Computed values

At the PBE level, Al3NiRu in I4mm shows a cell volume of 133.8 Å³ and a number of formula units Z of 2.
At the PBEsol level, Co4CuZr in F-43m shows a cell volume (24 atoms) of 293.2 Å³.
At the r²SCAN+rVV10 level, RbSbTe2 in P63/mmc shows a cell volume of 294.6 Å³ and a number of formula units Z of 2.
According to PET-OMat-S (machine-learned potential), CdZn4Se5 in I-4m2 has a cell volume of 495.9 Å³, a number of atoms in the cell of 20 and a volume per atom of 24.80 Å³.
According to PBEsol, In2PSb in P-4m2 has a cell volume of 119.2 Å³, a number of formula units Z of 1 and a volume per atom of 29.80 Å³.
According to PBEsol, AlAs3In7Sb5 in P3m1 has a cell volume (16 atoms) of 503.3 Å³.
At the r²SCAN+rVV10 level, MgSiO2(CO3) in P1 shows a cell volume of 195.4 Å³ and a number of formula units Z of 2.
At the r²SCAN+rVV10 level, C17H18N2O in P-1 shows a cell volume of 663.5 Å³ and a number of atoms in the cell of 76.
According to HSE06, AsCuN2 in I-42d has a cell volume (Z = 4) of 178.2 Å³.
At the rVV10 level, Bi2Se2Te in R3m shows a cell volume (hexagonal axes, 15 atoms) of 478.0 Å³ and a volume per atom of 31.87 Å³.
At the SevenNet-0 (machine-learned potential) level, AgNi2Ru4 in Imm2 shows a cell volume (Z = 2) of 194.1 Å³.
According to PBE, TiIn in P-6m2 has a cell volume of 40.26 Å³ and a number of formula units Z of 1.
According to PBEsol+D3(BJ), F4HgZn in Cmmm has a cell volume (12 atoms) of 166.4 Å³ and a volume per atom of 13.87 Å³.
According to WC, AlTa3 in Pm-3n has a cell volume of 137.6 Å³, a number of atoms in the cell of 8 and a volume per atom of 17.20 Å³.
According to EAM (force field), Al3Cu in Cmmm has a cell volume of 124.1 Å³ and a number of formula units Z of 2.
According to r²SCAN+rVV10, HgZr2I4 in C2/m has a cell volume of 492.7 Å³ and a number of formula units Z of 2.
According to PBEsol, GaInPt4Zn2 in Amm2 has a cell volume (32 atoms) of 479.6 Å³.
At the PBEsol level, Ga4As3Sb in R3m shows a cell volume (hexagonal axes) of 579.3 Å³ and a number of formula units Z of 3.
At the r2SCAN level, NbSbSnZr in P21 shows a cell volume (8 atoms) of 171.8 Å³ and a volume per atom of 21.47 Å³.
At the HSE06 level, Al5P2As2Sb in R3m shows a cell volume (hexagonal axes, 30 atoms) of 693.0 Å³.
According to r2SCAN, Pb3S4Sr in R-3m has a cell volume (hexagonal axes, Z = 3) of 647.5 Å³.
According to LDA, Bi2Te2Se in R3m has a cell volume (hexagonal axes) of 457.0 Å³, a number of atoms in the cell of 15 and a volume per atom of 30.47 Å³.
At the r²SCAN+U+rVV10 level, F8MoSn2 in P-1 shows a cell volume (Z = 1) of 166.7 Å³ and a volume per atom of 15.15 Å³.
At the r2SCAN level, NiPbCl6 in R-3 shows a cell volume (hexagonal axes) of 579.6 Å³ and a number of atoms in the cell of 24.